DFT results

[r²SCAN+rVV10] α-Tl2TeO3: effective mass of electrons along the crystallographic a axis = 0.50 m0, electron m* (∥ b) = 0.61 m0, effective electron mass in the c direction = 1.0 m0
[r²SCAN] rhombohedral Sr3Lu4O9 (R3) (remark: signs depend on the cell's orientation): Pockels coefficient r33 = -2.54 pm/V, Pockels coefficient r11 = 1.83 pm/V, Pockels coefficient r13 = -0.57 pm/V, Pockels coefficient r51 = -0.26 pm/V, Pockels coefficient r22 = 0.17 pm/V, Pockels coefficient r41 = 0.08 pm/V
[G0W0@r²SCAN] hexagonal MgTa3N4 (P63/mmc), start: r²SCAN: G0W0 quasiparticle lifetime of electrons 2 eV above the Fermi level = 8.6 fs, G0W0 electron inelastic mean free path at 2 eV = 4.3 nm, G0W0 quasiparticle lifetime of holes 2 eV below the Fermi level = 2.9 fs, inelastic mean free path (IMFP) of 2 eV holes from G₀W₀ = 0.6 nm, G0W0 electron inelastic mean free path at 5 eV = 0.8 nm
[r²SCAN+U] tetragonal BaCrSi4O10 (P4/ncc): oxygen 2p occupation number per atom = 5.2, barycentre of the filled part of the O 2p band referenced to the valence band edge Ev = -4.77 eV
[r²SCAN+rVV10 with HSE06 band edges] tetragonal AlInAs2(112) [zincblende (110)] with a fcc platinum(110) overlayer, fit 3 (remark: this method failed a lab check: a barrier's change between two metals on one substrate): Schottky barrier Φn = 0.624 eV, Schottky barrier Φp = 0.774 eV
[PET-OMat-S (machine-learned potential)] tetragonal Sr4CdS5 (I4/mmm): average volume per atom = 26.6 Å^3/atom
[WC] tetragonal MgHg3S4 (I-42m): calculated Eg = 0.29 eV
[r²SCAN] YRu2Ga2 (I4/mmm): intraband plasma frequency = 4.32 eV, Fermi velocity vF (rms) = 5.24 ×10⁵ m/s, product of resistivity and mean free path = 14.7 ×10⁻¹⁶ Ω m², minimum plasma energy ħω_p = 1.90 eV, maximum plasma frequency = 5.11 eV, figure of merit ρλ along the optimal transport axis = 10.5 ×10⁻¹⁶ Ω m²
[r²SCAN] orthorhombic MnFe6Al5 (Cmmm): K0 = 99 GPa
[r²SCAN] monoclinic La6CoIr2 (P21/c): calculated Eg = 0.00 eV
[r²SCAN+rVV10] monoclinic YbGeBr4 (P2/m): calculated Eg = 0.21 eV
[r²SCAN+U] trigonal PrCrTeO6 (P-31c): Pr-projected mean phonon frequency = 123 1/cm, Cr-projected mean phonon frequency = 328 1/cm, Te-projected mean phonon frequency = 260 1/cm, O-projected mean phonon frequency = 461 1/cm